First-principles data

r2SCAN+rVV10 gives BaPdCl6 (C2/c, no. 15) a main component V_zz of the EFG tensor at Ba of -2.85 ×10²¹ V/m², a (V_xx − V_yy)/V_zz at the Ba site of 0.10, a Ba quadrupolar coupling constant C_Q (absolute value) of 16.3 MHz and a highest NQR transition frequency for Ba of 8.16 MHz.